{"compound": "MoWC2", "space_group": "P-6m2", "method": "HSEsol", "density of states within about 0.2 eV of the Fermi energy [states/eV per atom]": 0.126, "Voigt–Reuss–Hill shear modulus [GPa]": 301.9, "Young's modulus (Voigt–Reuss–Hill average) [GPa]": 731.7, "C11 [GPa]": 749.9, "C12 [GPa]": 266.1, "C13 [GPa]": 190.1}
{"compound": "Ta2W2Ru", "space_group": "C2/m", "method": "vdW-DF-C09", "density of states within about 0.2 eV of the Fermi energy [states/eV per atom]": 0.728}
{"compound": "monoclinic V2TaNb2C5", "space_group": "C2/m", "method": "DFT-HSE06", "density of states within about 0.2 eV of the Fermi energy [states/eV per atom]": 0.236}
{"compound": "MoNi2Al", "space_group": "P4/mmm", "system": "on the lattice of MoRu2Al", "method": "r2SCAN+rVV10", "density of states within about 0.2 eV of the Fermi energy [states/eV per atom]": 1.054, "average vF [10⁵ m/s]": 3.186}
{"compound": "tetragonal Ba2Pt2Au2BiAsP2", "space_group": "P4mm", "method": "SOGGA11", "remark": "doubtful", "density of states within about 0.2 eV of the Fermi energy [states/eV per atom]": 0.309}
{"compound": "tetragonal Zr2TiNi", "space_group": "P4mm", "system": "(110) slab, 6.5 Å thick film", "method": "DFT-PBEsol", "density of states within about 0.2 eV of the Fermi energy [states/eV per atom]": 1.464}
{"compound": "hexagonal Ni2SnTe2", "space_group": "P63/mmc", "system": "2D slab, 1L", "method": "r2SCAN+D3(BJ)", "density of states within about 0.2 eV of the Fermi energy [states/eV per atom]": 0.500}
{"compound": "trigonal NbTi2SSe5", "space_group": "P3m1", "system": "+3% (0001) biaxial strain, out-of-plane dimension fixed", "method": "r2SCAN+rVV10", "remark": "doubtful", "density of states within about 0.2 eV of the Fermi energy [states/eV per atom]": 0.457}
{"compound": "tetragonal Pd3CuGa2", "space_group": "P4/mmm", "system": "(110) slab, 8.9 Å thick film", "method": "r2SCAN+SOC", "density of states within about 0.2 eV of the Fermi energy [states/eV per atom]": 0.373}
{"compound": "rhombohedral Ga4AlAsBi4", "space_group": "R3m", "method": "rev-vdW-DF2", "density of states within about 0.2 eV of the Fermi energy [states/eV per atom]": 0.095}
{"compound": "zeta-V4C3", "system": "(11-20) slab, 5.8 Å thick film", "method": "DFT-HSE06", "density of states within about 0.2 eV of the Fermi energy [states/eV per atom]": 0.420}
{"compound": "tetragonal ZrIr2Li", "space_group": "P4/mmm", "system": "cell parameters taken from ZrIr2Zn", "method": "vdW-DF2", "density of states within about 0.2 eV of the Fermi energy [states/eV per atom]": 0.650}